{"formula": "CuSnO2", "sg": "P4mm", "case": "sheet, 2 layers", "xc": "PBE+D3(BJ)", "mean distance to the nearest neighbour [Å]": 2.027, "height between the outermost atoms [Å]": 5.876, "mean spacing of the layers [Å]": 4.329}
{"formula": "NaNO3", "sg": "C2/c", "experiment": "NaNO3 (R-3c): density 2.27 g/cm³ (293 K), cohesive energy 1795.4 kJ/mol, or 3.7216 eV per atom (298 K)", "xc": "r2SCAN meta-GGA", "density [g/cm³]": 2.22, "cohesive energy [eV/atom]": 3.85}
{"formula": "LuOI", "sg": "P4/nmm", "xc": "rev-vdW-DF2", "formation energy [eV per atom]": -2.7}
{"formula": "UCr2Si2", "sg": "I4/mmm", "xc": "r2SCAN meta-GGA", "shear modulus [GPa]": 62}
{"formula": "BaCoO3", "sg": "P2_12_12_1", "experiment": "BaCoO3 (BaNiO3 type, P63/mmc): density 6.1 g/cm³", "xc": "r2SCAN meta-GGA", "density [g/cm³]": 4.83, "energy above competing phases [meV/atom]": 128, "cohesive energy [eV/atom]": 4.97}
{"formula": "Li2CaSnSe4", "sg": "I-42m", "xc": "r2SCAN, of the electrons alone, at long wavelengths", "refractive index": 2.373, "birefringence": 0.066}
{"formula": "Mg2TiS4", "sg": "Cmm2", "xc": "HSE06 hybrid DFT", "magnetic moment [μB per atom]": 0.0}
{"formula": "Cu2MgSiO4", "sg": "P-3m1", "case": "at 3 GPa", "xc": "DFT-LDA", "calculated band gap [eV]": 0.0}
{"formula": "AgYO2", "sg": "R-3m", "case": "on the lattice of KYO2", "xc": "DFT (PBEsol)", "calculated smallest direct gap [eV]": 1.546}
{"formula": "GeC7", "sg": "P-43m", "xc": "GFN1-xTB (tight binding)", "energy of mixing from Ge and C in the Fd-3m structure [meV/atom]": 960.3}
{"formula": "BN", "sg": "F-43m", "case": "-3% biaxial strain in the (001) plane", "xc": "GFN1-xTB (tight binding)", "lowest optical phonon at the zone centre (negative if imaginary) [cm⁻¹]": 1045}
{"formula": "Ca3YBC5", "sg": "Pm", "xc": "r2SCAN meta-GGA", "formation energy [eV per atom]": -0.3}
{"formula": "BeZr3N4", "sg": "R3m", "case": "wavelength: 633, thickness: 10", "xc": "r2SCAN, from the optical spectrum", "plasma energy of the free electrons [eV]": 4.15}
{"formula": "Ca2Pd3Al", "sg": "R-3m", "xc": "r2SCAN meta-GGA", "magnetic moment [μB per atom]": 0.0}
{"formula": "W2SO9", "sg": "Cmmm", "xc": "SevenNet-0 (machine-learned potential)", "volume [Å³ per atom]": 14}
{"formula": "NaN", "sg": "I-4m2", "xc": "r2SCAN meta-GGA", "magnetic moment [μB per atom]": 0.0}
{"formula": "Cs2Hf5O11", "sg": "C2/m", "xc": "r2SCANh", "calculated band gap [eV]": 5.0}
{"formula": "Ba3As2", "sg": "I-42d", "xc": "DFT (PBEsol)", "formation energy [eV per atom]": -1.1}
{"formula": "NaNCO", "sg": "R3m", "xc": "optB88-vdW", "hole mass (harmonic mean over directions) [m_e]": 2.387}
{"formula": "TeO2", "sg": "P2_1/c", "experiment": "TeO2 (P41212): Young's modulus 45 GPa; TeO2 (amorphous): shear modulus 20.6 GPa (298 K, ultrasonic)", "xc": "r2SCAN+rVV10", "shear modulus [GPa]": 32, "Young's modulus [GPa]": 75}
{"formula": "KCaP", "sg": "Pnma", "xc": "r2SCAN+rVV10", "density [g/cm³]": 2.18, "cohesive energy [eV/atom]": 3.20}
{"formula": "Ti2Rh6B", "sg": "Fm-3m", "xc": "r2SCAN meta-GGA", "magnetic moment [μB per atom]": 0.0}
{"formula": "K3Nb2O6", "sg": "I4/mmm", "xc": "r2SCAN meta-GGA", "formation energy [eV per atom]": -2.5}
{"formula": "Tl2FeIF4", "sg": "Amm2", "xc": "r2SCAN meta-GGA", "magnetic moment [μB per atom]": 0.0}